First-principles data

C15 TaV₂ | B3LYP | net moment 0.10 μB per atom
HfCrRuAl (F-43m), spins parallel | MN12-SX | net moment 0.75 μB per atom